formula; symmetry; method; result
K6TaNbSe8; R3; PBEsol; "volume of the unit cell (hexagonal axes) 1513 Å³; number of atoms in the cell 48"
PuNiIr; Imma; r2SCAN; "volume of the unit cell 198.8 Å³; number of atoms in the cell 12"
Ni2Cu3Al5; Cm; r2SCAN; "volume of the unit cell 264.1 Å³; number of formula units Z 2"
SnSi3Ge4; P3m1; PET-OMat-S (machine-learned potential); "volume of the unit cell 190.6 Å³; number of formula units Z 1"
Cd2TeS; Pna21; r2SCAN+rVV10; "volume of the unit cell (16 atoms) 471.2 Å³; volume per atom 29.45 Å³"
Sr3MgHf2Zr2Sb8; C2/m; PBEsol; volume of the unit cell (Z = 2) 900.1 Å³
CdHg3Zn4Se8; P3m1; Stillinger-Weber (force field); volume of the unit cell (16 atoms) 403.7 Å³
Nd4Bi3Te; I4/mmm; r2SCAN+rVV10; volume of the unit cell (Z = 2) 533.3 Å³
Sr2Mo2NO5; P4/mmm; r2SCAN+rVV10; "volume of the unit cell 123.9 Å³; number of atoms in the cell 10"
HgTe; F-43m; PBEsol; "volume of the unit cell 275.8 Å³; number of atoms in the cell 8; volume per atom 34.47 Å³"
Tl6SI4; P4/mnc; revPBE+D3; volume of the unit cell (22 atoms) 814.4 Å³
zinc-blende CdTe; F-43m; r2SCAN; volume of the unit cell (Z = 4) 282.0 Å³
Gd2MnFe3; R-3m; r2SCAN; volume of the unit cell (hexagonal axes, 18 atoms) 313.2 Å³
barium tellurite; P21/m; r2SCAN; volume of the unit cell (10 atoms) 187.7 Å³
La2AlI2; P-3m1; r2SCAN; "volume of the unit cell 385.7 Å³; number of atoms in the cell 10"
hexagonal lanthanum bromide; P63/m; MACE-MPA-0 (machine-learned potential); "volume of the unit cell 259.0 Å³; number of atoms in the cell 8"
Hf2Ti4In3; C2/m; r2SCAN; volume of the unit cell (18 atoms) 353.4 Å³
CsKF2; Fd-3m; r2SCAN; "volume of the unit cell 1456 Å³; number of formula units Z 16"
Ta2Ga; I4/mcm; r2SCAN; volume of the unit cell (12 atoms) 200.8 Å³
KNaO; P4/nmm; r2SCANh; volume of the unit cell (Z = 2) 96.24 Å³
YSc6AlN8; Cmmm; HSE06; "volume of the unit cell 363.0 Å³; number of formula units Z 2; volume per atom 11.34 Å³"
Tl2NaLaF6; I4/m; r2SCAN; "volume of the unit cell (Z = 2) 366.3 Å³; volume per atom 18.31 Å³"
GeSi3O8; C2; PBEsol; "volume of the unit cell (24 atoms) 354.7 Å³; volume per atom 14.78 Å³"
Nb2VO5; Cmc21; r2SCAN+U; "volume of the unit cell (Z = 8) 736.0 Å³; volume per atom 11.50 Å³"